We ran r2SCAN on Mg2 Pd3 Sn1 [P$\bar{3}$m1, No. 164] and found that its E above hull is 0.0 meV per atom, its cohesive energy (E$_{coh}$) is 3.86 eV/atom, its N(E$_{F}$) is 0.33 per eV per atom, its unrenormalized Sommerfeld coefficient γ$_{0}$ is 4.68 mJ/(mol K²), its mass density is 8.22 g/cc and its formation energy per atom including spin-orbit coupling is -0.689 eV/atom.